First-principles data

PBE predicts that Al₂CuAg (R3m) has a calculated energy band gap of 0.00 eV.